Calculated properties

HSE06+D3 predicts that Zn3BeSe4 [I-42m] has a net magnetisation per formula unit of 0.00 Bohr magnetons.

B3LYP gives Cu15Al16RhTe16S16 [P1] (remark: the magnetic order is undecided) a net magnetisation per formula unit of 2.00 Bohr magnetons.

HSEsol predicts that NbTeCl [Pnma, #62] has a net magnetisation per formula unit of 0.00 Bohr magnetons.

r²SCAN+U predicts that cesium copper oxide (Cs4Cu6O5) [P63/m, #176] has a net magnetisation per formula unit of 0.00 Bohr magnetons.